r2SCAN+rVV10 predicts that Ga–Ge–S glass (14 at.% Ga, 11 at.% Ge and 75 at.% S) (remark: a learned potential made the glass) has a constant-volume specific heat (harmonic approximation, 100 K) of 0.306 J/(g K), a constant-volume specific heat (harmonic approximation, 150 K) of 0.402 J/(g K), a constant-volume specific heat (harmonic approximation, 200 K) of 0.463 J/(g K), a constant-volume specific heat (harmonic approximation, 250 K) of 0.502 J/(g K), a constant-volume specific heat (harmonic approximation, 300 K) of 0.526 J/(g K) and a constant-volume specific heat (harmonic approximation, 400 K) of 0.554 J/(g K).
r2SCAN+rVV10 gives Ge–As–Se glass (28 at.% Ge, 41 at.% As and 31 at.% Se) (remark: a learned potential made the glass) a constant-volume specific heat (harmonic approximation, 100 K) of 0.219 J/(g K), a constant-volume specific heat (harmonic approximation, 150 K) of 0.268 J/(g K), a constant-volume specific heat (harmonic approximation, 200 K) of 0.292 J/(g K), a constant-volume specific heat (harmonic approximation, 250 K) of 0.304 J/(g K), a constant-volume specific heat (harmonic approximation, 300 K) of 0.312 J/(g K) and a constant-volume specific heat (harmonic approximation, 400 K) of 0.320 J/(g K).
r2SCAN+rVV10 gives As–Sb–Se–S glass (11 at.% As, 17 at.% Sb, 61 at.% Se and 11 at.% S) (remark: a learned potential made the glass) a constant-volume specific heat (harmonic approximation, 500 K) of 0.304 J/(g K) and a constant-volume specific heat (harmonic approximation, 600 K) of 0.305 J/(g K).
r2SCAN+rVV10 gives Ta0.5Bi0.3Ti0.12Nb0.08Ox glass (remark: a learned potential made the glass) a constant-volume specific heat (harmonic approximation, 100 K) of 0.137 J/(g K), a constant-volume specific heat (harmonic approximation, 150 K) of 0.194 J/(g K), a constant-volume specific heat (harmonic approximation, 200 K) of 0.239 J/(g K), a constant-volume specific heat (harmonic approximation, 250 K) of 0.272 J/(g K), a constant-volume specific heat (harmonic approximation, 300 K) of 0.296 J/(g K) and a constant-volume specific heat (harmonic approximation, 400 K) of 0.329 J/(g K).
r2SCAN+rVV10 predicts that amorphous Sb19Si18Te63 (remark: a learned potential made the glass) has a constant-volume specific heat (harmonic approximation, 500 K) of 0.225 J/(g K) and a constant-volume specific heat (harmonic approximation, 600 K) of 0.227 J/(g K).
r2SCAN+rVV10 predicts that amorphous La53Te47 oxide (remark: a learned potential made the glass) has a constant-volume specific heat (harmonic approximation, 100 K) of 0.181 J/(g K), a constant-volume specific heat (harmonic approximation, 150 K) of 0.245 J/(g K), a constant-volume specific heat (harmonic approximation, 200 K) of 0.290 J/(g K), a constant-volume specific heat (harmonic approximation, 250 K) of 0.322 J/(g K), a constant-volume specific heat (harmonic approximation, 300 K) of 0.344 J/(g K) and a constant-volume specific heat (harmonic approximation, 400 K) of 0.373 J/(g K).
r2SCAN+rVV10 predicts that amorphous Ti40Nb11Bi8Te41 oxide (remark: a learned potential made the glass) has a constant-volume specific heat (harmonic approximation, 500 K) of 0.515 J/(g K) and a constant-volume specific heat (harmonic approximation, 600 K) of 0.532 J/(g K).
r²SCAN gives niobium-germanium glass (70 at.% Nb and 30 at.% Ge) (remark: a learned potential made the glass) a constant-volume specific heat (harmonic approximation, 500 K) of 0.281 J/(g K) and a constant-volume specific heat (harmonic approximation, 600 K) of 0.283 J/(g K).
r2SCAN+rVV10 predicts that amorphous Zr58Si23Ti19 oxide (remark: a learned potential made the glass) has a constant-volume specific heat (harmonic approximation, 500 K) of 0.644 J/(g K) and a constant-volume specific heat (harmonic approximation, 600 K) of 0.671 J/(g K).
r2SCAN+rVV10 gives amorphous Hf63Ta19Y12Si6 oxide (remark: a learned potential made the glass) a constant-volume specific heat (harmonic approximation, 100 K) of 0.125 J/(g K), a constant-volume specific heat (harmonic approximation, 150 K) of 0.185 J/(g K), a constant-volume specific heat (harmonic approximation, 200 K) of 0.233 J/(g K), a constant-volume specific heat (harmonic approximation, 250 K) of 0.268 J/(g K), a constant-volume specific heat (harmonic approximation, 300 K) of 0.295 J/(g K) and a constant-volume specific heat (harmonic approximation, 400 K) of 0.329 J/(g K).
r2SCAN+rVV10 gives BYOx glass (B:Y = 68:32) (remark: a learned potential made the glass) a constant-volume specific heat (harmonic approximation, 500 K) of 0.801 J/(g K) and a constant-volume specific heat (harmonic approximation, 600 K) of 0.855 J/(g K).
r2SCAN+rVV10 predicts that amorphous Ge34As28Te38 (remark: a learned potential made the glass) has a constant-volume specific heat (harmonic approximation, 500 K) of 0.261 J/(g K) and a constant-volume specific heat (harmonic approximation, 600 K) of 0.262 J/(g K).
r2SCAN+rVV10 gives Si0.47B0.25Zn0.16La0.12Ox glass (remark: a learned potential made the glass) a constant-volume specific heat (harmonic approximation, 500 K) of 0.760 J/(g K) and a constant-volume specific heat (harmonic approximation, 600 K) of 0.806 J/(g K).
r2SCAN+rVV10 gives Si–Te–Se glass (12 at.% Si, 49 at.% Te and 39 at.% Se) (remark: a learned potential made the glass) a constant-volume specific heat (harmonic approximation, 100 K) of 0.189 J/(g K), a constant-volume specific heat (harmonic approximation, 150 K) of 0.216 J/(g K), a constant-volume specific heat (harmonic approximation, 200 K) of 0.230 J/(g K), a constant-volume specific heat (harmonic approximation, 250 K) of 0.238 J/(g K), a constant-volume specific heat (harmonic approximation, 300 K) of 0.244 J/(g K) and a constant-volume specific heat (harmonic approximation, 400 K) of 0.249 J/(g K).
r2SCAN+rVV10 gives Hf0.6Sr0.33Ti0.07Ox glass (remark: a learned potential made the glass) a constant-volume specific heat (harmonic approximation, 500 K) of 0.364 J/(g K) and a constant-volume specific heat (harmonic approximation, 600 K) of 0.374 J/(g K).
r2SCAN+rVV10 gives Si0.56Al0.36Mg0.08Ox glass (remark: a learned potential made the glass) a constant-volume specific heat (harmonic approximation, 100 K) of 0.260 J/(g K), a constant-volume specific heat (harmonic approximation, 150 K) of 0.421 J/(g K), a constant-volume specific heat (harmonic approximation, 200 K) of 0.557 J/(g K), a constant-volume specific heat (harmonic approximation, 250 K) of 0.671 J/(g K), a constant-volume specific heat (harmonic approximation, 300 K) of 0.764 J/(g K) and a constant-volume specific heat (harmonic approximation, 400 K) of 0.902 J/(g K).